| Formula | Space group | Functional | Remark | Result |
|---|---|---|---|---|
| RuRh2Pt | I-4m2 | rev-vdW-DF2 | - | conventional cell volume (Z = 2) 113.9 Å³ |
| CrSe2 | P-3m1 | rVV10 | - | conventional cell volume 62.59 Å³; number of atoms in the cell 3 |
| LuAlSe3 | Pnma | r2SCAN+rVV10 | - | conventional cell volume (20 atoms) 512.2 Å³ |
| Ga2TeSe | P-6m2 | LDA | - | conventional cell volume 212.7 Å³; number of formula units Z 2; volume per atom 26.58 Å³ |
| rock-salt TaC | Fm-3m | LDA | - | conventional cell volume 86.66 Å³; number of formula units Z 4 |
| Co4CdIn3 | P4/mmm | PET-OMat-S (machine-learned potential) | - | conventional cell volume 121.8 Å³; number of atoms in the cell 8 |
| VAs2 (vanadium diarsenide) | I4/mmm | vdW-DF3-opt1 | - | conventional cell volume (Z = 2) 92.20 Å³ |
| FeTiTaO6 | P4_2nm | r2SCAN+U | - | conventional cell volume 196.2 Å³; number of formula units Z 2 |
| CdTe (cadmium telluride) | P6_3/mmc | LDA | - | conventional cell volume 108.0 Å³; number of formula units Z 2 |
| Nb2MoGe2 | P4/mbm | GGA-PBEsol | - | conventional cell volume 159.2 Å³; number of atoms in the cell 10 |
| CsAgO2 | Pmmm | vdW-DF-C09 | doubtful: it relaxed to a cell whose proportions differ from the given one's by over 8% | conventional cell volume (Z = 1) 73.68 Å³ |
| Be3TaN3 | P-6m2 | GGA-PBE | - | conventional cell volume 56.00 Å³; number of atoms in the cell 7; volume per atom 8.000 Å³ |